Calculated properties

Within mBEEF, KLiPdF6 (space group P312) is found to have a cell volume (Z = 1) of 135.5 Å³ and a volume per atom of 15.05 Å³.
Within r²SCAN, CuRhF6 (space group P-3, #147) (remark: doubtful: the run may have ended in a false, metastable or unconverged electronic or spin state) is found to have a cell volume (24 atoms) of 276.1 Å³.
Within PBEsol, face-centered cubic Co is found to have a cell volume of 42.01 Å³ and a number of atoms in the cell of 4.
KMgZn3Bi3 (space group R3m, #160) was studied in PET-OMat-S (machine-learned potential), where its cell volume (hexagonal axes, Z = 3) equals 737.4 Å³ and its volume per atom equals 30.72 Å³.
Within r²SCAN, MgZn5O6 (space group P3m1, #156) is found to have a cell volume (Z = 1) of 142.3 Å³ and a volume per atom of 11.86 Å³.
Within r²SCAN+D4, Ag4C2SO5 (space group Pm) is found to have a cell volume (12 atoms) of 161.6 Å³.
C9H11FN2O5 (space group P2_1, #4) was studied in r²SCAN+rVV10, where its cell volume equals 482.2 Å³ and its number of formula units Z equals 2.
Sr2AgAuBi2 (space group P-6m2, #187) was studied in PET-OMat-S (machine-learned potential), where its cell volume (Z = 1) equals 184.6 Å³.